Simulation summary

Compound & Space group & Theory & Remark & Result \\
\hline
monoclinic TiNbVTaO₈ & Pm, No. 6 & GGA-PBEsol & another spin order may be lower & net magnetic moment 2.31 μB/formula unit \\
tetragonal Ba₂BrF₂ & P4mm, No. 99 & optB86b-vdW & - & net magnetic moment per formula unit 0.96 μB \\
rhombohedral CrFeCo₆Si₈ & R3, No. 146 & GGA-PBE & another spin order may be lower & total spin moment per formula unit 2.58 μB \\
cubic LiMnH₃ & Pm3̄m, No. 221 & r²SCAN & - & net magnetic moment 3.5 μB per formula unit \\
tetragonal Cu₂TiPd & P4/mmm, No. 123 & GGA-PBEsol & another spin order may be lower & net magnetic moment per formula unit 1.10 μB \\
cubic Cd₄Al₆O₁₃ & I4̄3m, No. 217 & r2SCAN+rVV10 & - & net moment per formula unit 0.00 μB \\
VPd6Al & P4/mmm & r²SCAN & - & net moment 0.00 μB/formula unit \\
Co3CuNi4 & Cm & HSE & another spin order may be lower & total spin moment per formula unit 9.18 μB \\
tetragonal NH₄NiCl₃ & I4/mcm, No. 140 & r²SCAN & - & magnetic moment 0.00 μB per formula unit \\
monoclinic Co₂PdNi & P2₁/m, No. 11 & optB88-vdW & another spin order may be lower & magnetic moment 4.28 μB/formula unit \\
rhombohedral BaPb₂As₂ & R3̄m, No. 166 & r2SCAN+rVV10 & - & total spin moment 0.00 μB/formula unit \\
orthorhombic YFeB₄ & Pbam, No. 55 & r²SCAN & the magnetic order is undecided & magnetic moment 1.47 μB/formula unit \\